Computed values

Formula  Space group  Functional  Result
CaAg2  P6/mmm  DFT-r2SCAN  Fermi-level DOS projected onto Ca 3d orbitals (per eV per Ca atom) 0.33; Fermi-level DOS projected onto Ag 4d orbitals (per eV per Ag atom) 0.025
ScAu2In2  Pmmn  DFT-r2SCAN  Fermi-level DOS projected onto Sc 3d orbitals (per eV per Sc atom) 0.55; Fermi-level DOS projected onto Au 5d orbitals (per eV per Au atom) 0.050; Fermi-level DOS projected onto In 5s orbitals (per eV per In atom) 0.046; Fermi-level DOS projected onto In 5p orbitals (per eV per In atom) 0.20
Au4Si  Im-3m, no. 229  DFT-r2SCAN  Fermi-level DOS projected onto Au 5d orbitals (per eV per Au atom) 0.045; Fermi-level DOS projected onto Si 3p orbitals (per eV per Si atom) 0.098
TaZr2Mg  Pmmm, no. 47  DFT-r2SCAN  Fermi-level DOS projected onto Zr 4d orbitals (per eV per Zr atom) 1.17; Fermi-level DOS projected onto Ta 5d orbitals (per eV per Ta atom) 1.30
Al5Ag7La  Imm2, no. 44  DFT-r2SCAN  Fermi-level DOS projected onto La 5d orbitals (per eV per La atom) 1.01; Fermi-level DOS projected onto La 4f orbitals (per eV per La atom) 0.076; Fermi-level DOS projected onto Ag 4d orbitals (per eV per Ag atom) 0.051; Fermi-level DOS projected onto Al 3p orbitals (per eV per Al atom) 0.31
HfCr3Cu2S8  Pmna, no. 53  DFT-r2SCAN  Fermi-level DOS projected onto Cu 3d orbitals (per eV per Cu atom) 0.48; Fermi-level DOS projected onto Cr 3d orbitals (per eV per Cr atom) 0.28; Fermi-level DOS projected onto Hf 5d orbitals (per eV per Hf atom) 0.061; Fermi-level DOS projected onto S 3p orbitals (per eV per S atom) 0.31
BiBa2As2  Immm, no. 71  r²SCAN+rVV10  Fermi-level DOS projected onto Ba 5d orbitals (per eV per Ba atom) 0.17; Fermi-level DOS projected onto Bi 6s orbitals (per eV per Bi atom) 0.022; Fermi-level DOS projected onto Bi 6p orbitals (per eV per Bi atom) 0.58; Fermi-level DOS projected onto As 4s orbitals (per eV per As atom) 0.058; Fermi-level DOS projected onto As 4p orbitals (per eV per As atom) 0.33
Y5SbSe4  Immm, no. 71  r²SCAN+rVV10  Fermi-level DOS projected onto Y 4d orbitals (per eV per Y atom) 0.78; Fermi-level DOS projected onto Sb 5s orbitals (per eV per Sb atom) 0.007; Fermi-level DOS projected onto Sb 5p orbitals (per eV per Sb atom) 0.12; Fermi-level DOS projected onto Se 4p orbitals (per eV per Se atom) 0.077
Co4ZnS8  F-43m, no. 216  DFT-r2SCAN  Fermi-level DOS projected onto Zn 3d orbitals (per eV per Zn atom) 0.068; Fermi-level DOS projected onto Co 3d orbitals (per eV per Co atom) 1.15; Fermi-level DOS projected onto S 3p orbitals (per eV per S atom) 0.83
Sn4CuIr3Ba2  P-4m2, no. 115  DFT-r2SCAN  Fermi-level DOS projected onto Ba 5d orbitals (per eV per Ba atom) 0.57; Fermi-level DOS projected onto Ir 5d orbitals (per eV per Ir atom) 0.80; Fermi-level DOS projected onto Cu 3d orbitals (per eV per Cu atom) 0.13; Fermi-level DOS projected onto Sn 5s orbitals (per eV per Sn atom) 0.059; Fermi-level DOS projected onto Sn 5p orbitals (per eV per Sn atom) 0.53
ZrCrPt14  P4/mmm  DFT-r2SCAN  Fermi-level DOS projected onto Zr 4d orbitals (per eV per Zr atom) 0.24; Fermi-level DOS projected onto Cr 3d orbitals (per eV per Cr atom) 1.21; Fermi-level DOS projected onto Pt 5d orbitals (per eV per Pt atom) 1.12
Fe4Pd15Ag  P4/mmm  DFT-r2SCAN  Fermi-level DOS projected onto Fe 3d orbitals (per eV per Fe atom) 0.36; Fermi-level DOS projected onto Pd 4d orbitals (per eV per Pd atom) 0.58; Fermi-level DOS projected onto Ag 4d orbitals (per eV per Ag atom) 0.10
NbZrLi4Te2O12  P1, no. 1  DFT-r2SCAN  Fermi-level DOS projected onto Zr 4d orbitals (per eV per Zr atom) 0.13; Fermi-level DOS projected onto Nb 4d orbitals (per eV per Nb atom) 0.45; Fermi-level DOS projected onto Te 5s orbitals (per eV per Te atom) 0.30; Fermi-level DOS projected onto Te 5p orbitals (per eV per Te atom) 0.016; Fermi-level DOS projected onto O 2p orbitals (per eV per O atom) 0.083
Ga4Mg4Sr5  I4/m, no. 87  DFT-r2SCAN  Fermi-level DOS projected onto Sr 4d orbitals (per eV per Sr atom) 0.56; Fermi-level DOS projected onto Ga 4s orbitals (per eV per Ga atom) 0.017; Fermi-level DOS projected onto Ga 4p orbitals (per eV per Ga atom) 1.24
Pd8ZrMg2  C2/m, no. 12  DFT-r2SCAN  Fermi-level DOS projected onto Zr 4d orbitals (per eV per Zr atom) 0.90; Fermi-level DOS projected onto Pd 4d orbitals (per eV per Pd atom) 0.31
In2RuSc5  Pbam, no. 55  DFT-r2SCAN  Fermi-level DOS projected onto Sc 3d orbitals (per eV per Sc atom) 0.71; Fermi-level DOS projected onto Ru 4d orbitals (per eV per Ru atom) 0.25; Fermi-level DOS projected onto In 5s orbitals (per eV per In atom) 0.016; Fermi-level DOS projected onto In 5p orbitals (per eV per In atom) 0.46
Pd2RhSb6  P-31m, no. 162  DFT-r2SCAN  Fermi-level DOS projected onto Rh 4d orbitals (per eV per Rh atom) 0.32; Fermi-level DOS projected onto Pd 4d orbitals (per eV per Pd atom) 0.11; Fermi-level DOS projected onto Sb 5s orbitals (per eV per Sb atom) 0.032; Fermi-level DOS projected onto Sb 5p orbitals (per eV per Sb atom) 0.44
NpB2C  R-3m, no. 166  DFT-r2SCAN  Fermi-level DOS projected onto Np 6d orbitals (per eV per Np atom) 0.18; Fermi-level DOS projected onto Np 5f orbitals (per eV per Np atom) 0.90; Fermi-level DOS projected onto B 2p orbitals (per eV per B atom) 0.061; Fermi-level DOS projected onto C 2p orbitals (per eV per C atom) 0.074
Ga4La  I4/mmm, no. 139  DFT-r2SCAN  Fermi-level DOS projected onto La 5d orbitals (per eV per La atom) 0.40; Fermi-level DOS projected onto La 4f orbitals (per eV per La atom) 0.14; Fermi-level DOS projected onto Ga 4s orbitals (per eV per Ga atom) 0.054; Fermi-level DOS projected onto Ga 4p orbitals (per eV per Ga atom) 0.17
BaAu2Si  Pm  DFT-r2SCAN  Fermi-level DOS projected onto Ba 5d orbitals (per eV per Ba atom) 0.25; Fermi-level DOS projected onto Au 5d orbitals (per eV per Au atom) 0.047; Fermi-level DOS projected onto Si 3p orbitals (per eV per Si atom) 0.32
Pd3Au3Ga2  P-62m  DFT-r2SCAN  Fermi-level DOS projected onto Pd 4d orbitals (per eV per Pd atom) 0.38; Fermi-level DOS projected onto Au 5d orbitals (per eV per Au atom) 0.14; Fermi-level DOS projected onto Ga 4s orbitals (per eV per Ga atom) 0.10; Fermi-level DOS projected onto Ga 4p orbitals (per eV per Ga atom) 0.59
Rh3Mg3Ge  R-3m, no. 166  DFT-r2SCAN  Fermi-level DOS projected onto Rh 4d orbitals (per eV per Rh atom) 0.16; Fermi-level DOS projected onto Ge 4s orbitals (per eV per Ge atom) 0.009; Fermi-level DOS projected onto Ge 4p orbitals (per eV per Ge atom) 0.29
Zn3Ti3N  Fd-3m, no. 227  DFT-r2SCAN  Fermi-level DOS projected onto Ti 3d orbitals (per eV per Ti atom) 1.18; Fermi-level DOS projected onto Zn 3d orbitals (per eV per Zn atom) 0.019; Fermi-level DOS projected onto N 2p orbitals (per eV per N atom) 0.061
U2PaTl3Te6  C2/m, no. 12  r²SCAN+rVV10  Fermi-level DOS projected onto Te 5s orbitals (per eV per Te atom) 0.002; Fermi-level DOS projected onto Te 5p orbitals (per eV per Te atom) 0.040